NaSn₂ [I4/mmm, no. 139] | PW91 | cell volume V (Z = 2) 171.8 Å³
CoNi₂InSb [P6̄m2, no. 187] | MACE-MPA-0 (machine-learned potential) | unit cell volume 78.09 Å³ | number of formula units Z 1
Ge₃Si₆C [Cm, no. 8] | AM05 | unit cell volume (Z = 2) 376.5 Å³ | volume per atom 18.83 Å³
SrCa₂Au₃ [P4/mmm, no. 123] | r2SCAN+SOC | conventional cell volume (Z = 1) 147.0 Å³
Zn₁₂ZrSi₅O₂₄ [P1, no. 1] | r2SCANh | cell volume (42 atoms) 533.0 Å³
BaMgIn₂Ge [Imm2, no. 44] | GGA-PBEsol | unit cell volume 267.1 Å³ | number of atoms in the cell 10
Ag₄Se [P4/nmm, no. 129] | r2SCAN+rVV10 | unit cell volume (80 atoms) 1474 Å³ | volume per atom 18.42 Å³
CaSnTe₂ [R3̄m, no. 166] | r2SCAN+rVV10 | unit cell volume (hexagonal axes, 24 atoms) 771.6 Å³
Rb₄AlIn₅ [I4mm, no. 107] | HSE | unit cell volume (20 atoms) 755.4 Å³
zircon-type ytterbium orthovanadate | r2SCAN+D4 | volume of the conventional unit cell 307.0 Å³ | number of atoms in the cell 24
Sc₂Pt₉Ga [P4/mmm, no. 123] | MACE-MPA-0 (machine-learned potential) | unit cell volume (Z = 1) 191.4 Å³
SrTaNO₂ [Pmc2₁, no. 26] | GGA-PBEsol | unit cell volume 130.8 Å³ | number of formula units Z 2